YGaAl (C2/m)
functional: r2SCAN
ρλ along the worst axis: 22.7 ×10⁻¹⁶ Ω m²

Mn2Sb2Sr (P-3m1), under biaxial strain of +2% in the (0001) plane, other dimensions fixed
functional: PBEsol
remark: not the ground state
min. optical phonon freq. at Γ (imag. as negative): -34.99 1/cm

BaSr3Co4O12 (P1)
functional: r²SCAN+U shifted to the HSE06 gap
n(0): 2.33
optical dielectric constant: 5.41
n at 589 nm: 2.50
long-wavelength refractive-index anisotropy: 0.312
Δn(589 nm): 0.381
Abbe value: 9.1

BeO(10-10) (P63mc)/RbI(100) (Fm-3m)
functional: r²SCAN+rVV10 with HSE06 band edges
valence band offset (BeO relative to RbI): -2.43 eV
conduction band offset (BeO relative to RbI): 2.56 eV

manganese gallium nitride (Pm-3m), (110) slab, outermost layer a half layer of Mn, subsurface MnGaN
functional: r2SCAN
Mn surface-atom displacement along the outward normal, referenced to the slab center: -0.20 Å

O6Sr2UY (P21/c)
functional: r²SCAN+U
magnetic moment at the U site: 0.90 μ_B

Pd3ScSn (Cmcm)
functional: r2SCAN
Fermi-level density of states: 0.42 per eV per atom

Au3Ca2Sn5 (Cmc21)
functional: r2SCAN
electron occupation of the 5d subshell per gold atom: 9.6
occupied Au 5d band center relative to the Fermi level: -5.36 eV
electron occupation of the 5s subshell per tin atom: 1.7
occupied Sn 5s band center relative to the Fermi level: -7.30 eV
electron occupation of the 5p subshell per tin atom: 2.9
occupied Sn 5p band center relative to the Fermi level: -3.29 eV